First-principles data

Crystal, Space group, System, Functional, Remark, Result
ZrSi2O6, C2/c, -, r²SCAN, -, Si–O nearest-neighbor distance 1.61 Å; Zr–O nearest-neighbor distance 1.97 Å
Ga2SiO3, P21, -, r²SCAN, -, energy above the convex hull of competing phases 62 meV atom⁻¹
copper indium tin sulfide (Cu2In2SnS5), P1, -, "r²SCAN+rVV10, an upper bound", -, ferroelectric double-well depth 12.4 meV atom⁻¹; barrier height ΔE for switching the polarization from +P to −P 79.9 meV atom⁻¹
MgSi2B12, Pnma, at 600 K, r²SCAN, -, ω at 50% κph accumulation 126 cm-1; ω at 90% κph accumulation 358 cm-1
calcium indium fluoride (CaIn2F6), C2/c, -, r²SCAN+SOC, -, energy separation of the spin-split valence bands 0.00 meV; valence-band spin-splitting coefficient α 0.00 eV Å; CB spin splitting 0.00 meV; conduction band spin splitting parameter αc 0.00 eV Å
C14H4Te12, P21, -, DD-r²SCANH, -, calculated energy band gap 1.54 eV
copper magnesium aluminum selenide (CuMg2AlSe4), I-42m, -, r²SCAN, -, 3d-projected electron count per Cu site in the occupied bands 9.8; occupied Cu 3d band center relative to the valence band maximum -0.91 eV; 3p-projected electron count per Al site in the occupied bands 1.7; 4p-projected electron count per Se site in the occupied bands 5.1; occupied Se 4p band center relative to the valence band maximum -2.96 eV
TlMnNpCl6, P-31c, -, r²SCAN+U+rVV10, -, Mn spin moment magnitude (with SOC) 4.49 Bohr magnetons; Np spin moment magnitude (with SOC) 3.55 Bohr magnetons; total ms (with SOC) 1.11 μB per formula unit
NbW4Mo intermetallic, C2/m, -, r²SCAN, -, size of the Mo NMR quadrupolar coupling CQ 1.18 MHz; highest-frequency Mo NQR line 0.348 MHz
fluoroperovskite cesium calcium fluoride, -, "V_Cs center, in the growth limit that most favours this defect", r²SCAN with HSE06 band edges, further charges may be stable, E_form (EF at midgap) -1.07 eV
vanadium carbide (V3C2), Cmcm, O_i center, r²SCAN, -, total magnetic moment of the cell with one extra O atom relative to the pristine cell 0.00 Bohr magnetons
copper zinc fluoride (Cu3ZnF8), P1, -, HSE, -, calculated Eg^dir 4.29 eV